{"formula": "Ga2La2Ni", "sg": "C2/m", "xc": "r2SCAN", "intensity reflection coefficient at 450 nm [%]": 52, "intensity reflection coefficient at 550 nm [%]": 51, "intensity reflection coefficient at 633 nm [%]": 53, "intensity reflection coefficient at 650 nm [%]": 52}
{"formula": "SrPdTeO6", "sg": "P312", "xc": "r2SCAN", "B/G": 2.18, "longitudinal wave velocity [km s⁻¹]": 5.57, "transverse elastic wave velocity vt [km s⁻¹]": 2.97, "average speed of sound [km s⁻¹]": 3.32, "Debye temp. [K]": 409, "minimum lattice thermal conductivity κ_min [W/(m·K)]": 1.1}
{"formula": "Cs2O12SrV4", "sg": "P4/mmm", "case": "positive charge carriers (holes)", "xc": "r2SCAN with spin–orbit coupling", "absolute Seebeck coefficient S(T = 300 K) at doping level N = 1e+18 cm⁻³ [μV K⁻¹]": 655, "absolute Seebeck coefficient S(T = 300 K) at doping level N = 1e+19 cm⁻³ [μV K⁻¹]": 457, "absolute Seebeck coefficient S(T = 300 K) at doping level N = 1e+20 cm⁻³ [μV K⁻¹]": 263, "absolute Seebeck coefficient S(T = 300 K) at doping level N = 1e+21 cm⁻³ [μV K⁻¹]": 88}
{"formula": "ordered BaGa2.5Al1.5", "sg": "P-4m2", "xc": "r2SCAN", "interband part of Im ε(ω) at a photon energy of 0.5 eV": 38, "interband part of Im ε(ω) at a photon energy of 0.75 eV": 31, "interband part of Im ε(ω) at a photon energy of 1 eV": 24, "interband part of Im ε(ω) at a photon energy of 1.25 eV": 22, "interband part of Im ε(ω) at a photon energy of 1.5 eV": 25, "interband part of Im ε(ω) at a photon energy of 2 eV": 28}
{"formula": "SZn2Zr4", "sg": "C2/m", "xc": "r2SCAN", "partial DOS of Zr 4d states at EF per eV and Zr atom": 1.32, "partial DOS of Zn 3d states at EF per eV and Zn atom": 0.034, "partial DOS of S 3p states at EF per eV and S atom": 0.056}
{"formula": "InSe3", "sg": "P1", "case": "sheet, 2 layers", "xc": "r2SCAN+D3(BJ)", "cleaving energy [J/m²]": 0.32}
{"formula": "TiV6W5", "sg": "Immm", "xc": "r2SCAN", "crystal density [g/cm³]": 12.1}
{"formula": "CsPd2Sb", "sg": "P6_3/mmc", "xc": "r2SCAN+rVV10", "bulk elastic modulus [GPa]": 44}
{"formula": "Fe4Si3Ti", "sg": "P4/mmm", "xc": "r2SCAN with spin–orbit coupling", "remark": "The undoped crystal's own electrons and holes change the coefficient by 10 μV/K or more up to 10¹⁹ per cm³ at 300 K, up to 10²⁰ at 600 K and up to 10²⁰ at 900 K, and the second set's often at heavier doping and lower temperature too. Those values hang on the gap, and on giving electrons and holes the same relaxation time. HSE06 gives these bands a gap of 1.10 eV", "thermoelectric power of the undoped crystal at 300 K [μV K⁻¹]": 214, "thermoelectric power of the undoped crystal at 600 K [μV K⁻¹]": 153, "thermoelectric power of the undoped crystal at 900 K [μV K⁻¹]": 129}
{"formula": "BaYAgSe3", "sg": "Cmcm", "xc": "r2SCAN+rVV10", "root-mean-square displacement of Ag along one axis at 0 K [Å]": 0.046, "root-mean-square displacement of Ba along one axis at 0 K [Å]": 0.042, "root-mean-square displacement of Y along one axis at 0 K [Å]": 0.041, "root-mean-square displacement of Se along one axis at 0 K [Å]": 0.043}
{"formula": "Ga2GeN4Zn", "sg": "Pmn2_1", "xc": "r2SCAN", "remark": "without LO-TO splitting", "highest optical phonon frequency at Γ [cm⁻¹]": 753}
{"formula": "molybdenum diboride(11-23) surface", "sg": "R-3m", "xc": "r2SCAN", "work function Φ [eV]": 3.54}
{"formula": "Cl6InTa", "sg": "R-3m", "xc": "r2SCAN+rVV10", "mean atoms-in-molecules (AIM) basin volume for In [Å3]": 29.8, "mean atoms-in-molecules (AIM) basin volume for Ta [Å3]": 10.7, "mean atoms-in-molecules (AIM) basin volume for Cl [Å3]": 29.2}
{"formula": "AuLaO4Ru", "sg": "Pmc2_1", "xc": "r2SCAN", "cell volume per atom [Å³/atom]": 14.0}
{"formula": "AgH4NS4W", "sg": "I-4", "xc": "r2SCAN+rVV10", "electric field gradient (EFG) Vzz at silver nuclei [×10²¹ V/m²]": -5.78, "(Vxx − Vyy)/Vzz at the Ag site": 0.00, "electric field gradient (EFG) Vzz at tungsten nuclei [×10²¹ V/m²]": 5.64, "(Vxx − Vyy)/Vzz at the W site": 0.00, "electric field gradient (EFG) Vzz at nitrogen nuclei [×10²¹ V/m²]": 0.012, "(Vxx − Vyy)/Vzz at the N site": 0.00}
{"formula": "NbSb4V", "sg": "Cm", "xc": "r2SCAN", "bulk elastic modulus [GPa]": 86}